ordered Mg0.2Zn0.8Se [I-4] was studied in B3PW91, where its calculated band gap equals 2.90 eV.
Within HSE06, PbO [I41/a] is found to have a calculated band gap of 3.51 eV. In experiments on PbO (phase not stated), the band gap is 1.9 eV (298 K).
C8O4Te2 [Pnnm] was studied in rVV10, where its calculated band gap equals 0.60 eV.
Within HSE06, Nb2Co2GaBi [I-42d] is found to have a calculated band gap of 1.33 eV.
Within OFR2, Cu2MnSiSe4 [Fmm2] is found to have a calculated band gap of 0.65 eV.
Within HSE06, Zr2MnIr2RhAl2 [P-4m2] is found to have a calculated band gap of 0.00 eV.
Sc2Pd5Ag [Pbam] was studied in r2SCAN, where its calculated band gap equals 0.00 eV.
Y5Rh2In4 [Pbam] was studied in r2SCAN, where its calculated band gap equals 0.00 eV.
Tl2GeAs2S6 [P-3] was studied in HSE06 with spin-orbit coupling, where its calculated band gap equals 1.30 eV.
Within HSE06, LiGdSiO4 [Pnma] is found to have a calculated band gap of 6.59 eV.
NdMnPO [P4/nmm] was studied in HSE06 (remark: 4f levels left out), where its calculated band gap equals 1.71 eV.
Within r2SCAN+rVV10, ordered BeSe0.8S0.2 [R3m] is found to have a calculated band gap of 2.73 eV.
Within HSE06, TlCu7S4 [P4/n] is found to have a calculated band gap of 1.57 eV.
The (001) surface of K2OsBr6 [C2/m] (17.8 Å film) was studied in HSE06, where its calculated band gap equals 1.32 eV.
Within HSE06, the (0001) surface plane of Zr3NO [R-3] (5.2 Å film) is found to have a calculated band gap of 0.00 eV.
C7H4FeN3O2S2 [P-1] was studied in HSE06, where its calculated band gap equals 3.26 eV.
Nb3Bi [Pm-3n] was studied in r2SCAN, where its calculated band gap equals 0.00 eV. As measured, Nb3Bi (Pm-3n) has a band gap of 0 eV (A15, a metal, no gap).
Within HSE06, V2O2(AsO4) [P2_12_12_1] is found to have a calculated band gap of 2.34 eV.
Ca4ZnCu5In2 [Amm2] was studied in HSE06, where its calculated band gap equals 0.00 eV.
Within HISS, a thin film exposing the (100) face of Mg2Ag2In (about 8 Å thick (on the ordered crystal's own axes), with Hg for the outermost Ag) is found to have a calculated band gap of 0.00 eV.
Within HSE06, HfNbCN [P4/mmm] is found to have a calculated band gap of 0.00 eV.
Within HSE06, K2SrNpF8 [Pmmm] is found to have a calculated band gap of 3.99 eV.
Within HSE06+D3(BJ), C12H12O4 [C2/m] (at 1.5 GPa) is found to have a calculated band gap of 6.03 eV.
Within r2SCAN, Fe2CoGe [P4/mmm] is found to have a calculated band gap of 0.00 eV.